Simulation summary

[HSE] monoclinic CoF₆Sr₂ in P2₁/c: ion-clamped dielectric constant = 2.18, optical index n = 1.48, n_max − n_min = 0.027, reflectance R (hν < E_g) = 0.037, electronic polarizability = 8.92 Å³ per formula unit
[r²SCAN] tetragonal SbSe₈V₄ in I4̄m2: DOS(E_F) = 0.27 per eV per atom